1. a-Ta0.6Dy0.4O2.1/GaN interface: r²SCAN with hybrid band edges (remark: a learned potential made the glass; this method failed a lab check: barrier for electrons; 4f levels left out) ΔEc (Ta0.6Dy0.4O2.1 relative to GaN) 1.607 eV
2. Pb/Ga2AsSb(110) stack: r²SCAN with HSE06 band edges (remark: this method failed a lab check: a barrier's change between two contacts on one III–V crystal; this method failed a lab check: a barrier's change between two nitrides or other such compounds on Si or Ge) barrier height ΦBn 0.34 eV, barrier height ΦBp 0.07 eV
3. I41md NbAs(001) on I-42m Cu2CdGeTe4(001): r²SCAN+rVV10 with HSE06 band edges (remark: this method failed a lab check: a barrier's change between two metals on one substrate) barrier height ΦBn 0.247 eV, barrier height ΦBp 0.278 eV
4. CaAu5 on BeTe(001): r²SCAN with HSE06 band edges (remark: this method failed its lab check) barrier height ΦBn 1.66 eV, barrier height ΦBp 0.75 eV
5. LaSi2/BeTe(110) stack: r²SCAN with HSE06 band edges (remark: this method failed a lab check: a barrier's change between two contacts on one III–V crystal; this method failed a lab check: a barrier's change between two nitrides or other such compounds on Si or Ge) barrier height ΦBn 1.59 eV, barrier height ΦBp 0.819 eV
6. InP(100) (F-43m) covered by BaNbO3(100) (Pm-3m), fit 2: r²SCAN+rVV10 with HSE06 band edges (remark: this method failed a lab check: a barrier's change between two metals on one substrate) barrier height ΦBn 0.0787 eV, barrier height ΦBp 1.30 eV
7. Be5Au/3C-SiC(110) stack: r²SCAN with HSE06 band edges (remark: this method failed its lab check) barrier height ΦBn 0.58 eV, barrier height ΦBp 1.64 eV
8. AlP(110) (F-43m) covered by Sb2Te(0001) (P-3m1): r²SCAN+rVV10 with HSE06 band edges (remark: this method failed a lab check: a barrier's change between two metals on one substrate) barrier height ΦBn 0.97 eV, barrier height ΦBp 1.29 eV